DFT results

At the r²SCAN level, IrMn₂ in Cmcm, orthorhombic shows a percent change in lattice parameter a per 1% change in volume of 0.33, a percent change in lattice parameter b per 1% change in volume of 0.31 and a relative change in cell parameter c (%) for a relative volume change of 1% of 0.36.
At the derived from r²SCAN and from AFQMC on cohesion (with the RPA's size correction) level, B2O3 in Cmc21 shows an AFQMC cohesive energy density of 0.891 eV/Å³.
At the r²SCAN+rVV10 level, C₁₀H₆N₂O₂ in P-1, triclinic shows a modulus of elasticity in shear of 6.0 GPa, a Young's modulus of 15.7 GPa, a Poisson's ratio ν of 0.31, a ρ_calc of 1.49 g/cm³, a K of 12.4 GPa and a universal anisotropic index of 2.5.
According to HSE06 with spin–orbit coupling, hole carriers in antiperovskite InSc₃C has a Seebeck coefficient α for a doping density of 1e+18/cm³ at 600 K of -28 μV/K, a Seebeck coefficient α for a doping density of 1e+19/cm³ at 600 K of -26 μV/K, a Seebeck coefficient α for a doping density of 1e+20/cm³ at 600 K of 1 μV/K and a Seebeck coefficient α for a doping density of 1e+21/cm³ at 600 K of 70 μV/K.
According to GGA-PBEsol, GaNiRuMn in F-43m, cubic has a mean atomic volume of 12.5 Å3/atom.
According to SG4, the (100) surface of α-V2O5 in Pmmn (8.8 Å film) (remark: doubtful: it includes the strain energy of another functional's geometry) has a surface energy σ of 0.63 J m⁻².
At the r²SCAN+rVV10 level, RbCaTaS4 in P21/m shows an electron effective mass along [010] of 0.71 m_0, an electron m* at 20° relative to the c axis of 2.0 m_0 and an effective mass of electrons at an angle of 20° to the normal of the (100) plane of 4.4 m_0.
At the HSE06+D3 level, CrSiSe₃ in R-3, rhombohedral (temperature: 300) shows a τ_4ph⁻¹/τ_tot⁻¹ for heat-carrying phonons at T = 300 K (HSE06, Boltzmann equation) of 4.0 % and a phonon mean free path at 50% cumulative lattice thermal conductivity at 300 K (BTE, HSE06) of 102.4 nm.
According to r²SCAN+rVV10, amorphous Ta80Hf13Si7 oxide (remark: a learned potential made the glass) has a harmonic heat capacity at 500 K of 0.354 J/(g K) and a harmonic heat capacity at 600 K of 0.368 J/(g K).
At the r²SCAN level, the Co₄TbB₄(001) surface in P4₂/nmc, tetragonal (outermost layer Tb, subsurface 2 Co) shows an E_vac − E_F of 2.33 eV.
At the r²SCAN+U shifted to the HSE06 gap level, LiNbO3-type ScFeO₃ in R3c, rhombohedral shows an energy at which direct absorption first reaches 1 per micrometre of 4.08 eV, a calculated absorption edge offset above E_g of 0.10 eV, an energy at which direct absorption first reaches 10 per micrometre of 4.10 eV, a direct-transition absorption coefficient α(589 nm) of 0.00 per μm and an ideal PCE at 0.5 μm absorber thickness (direct transitions only) of 0.0 %.
According to r²SCAN+rVV10, a film of SnSe(100) (Pnma) on GaAs(111)B (F-43m) has a work of separation of 0.705 J m⁻², a shortest nearest-neighbour distance across the interface of 2.35 Å and an interface dipole potential of -0.534 eV.